Computed values

Calculations on Cd<sub>4</sub>Se<sub>3</sub>Te [#121] (temperature: 300, bands: hse06, carriers: electrons, doping: 19) with AMSET without the carriers' screening of phonons (r2SCAN's bands fitted to HSE06's, with spin-orbit coupling) yield a μ<sub>e</sub> (AMSET, 300 K) of 485 cm²/(V s), an AMSET electron mobility along the second-best axis at room temperature of 473 cm²/(V s), a relative contribution of polar optical phonons to electron scattering in the pure crystal at room temperature of 97 %, a polar optical phonon scattering rate of electrons in the pure crystal at room temperature of 30.7 per ps, a μ<sub>e</sub> (n = 10¹⁹ cm⁻³, 300 K, AMSET) of 254 cm²/(V s) and an AMSET n-type conductivity at room temperature for n = 10¹⁹ cm⁻³ of 406 S/cm.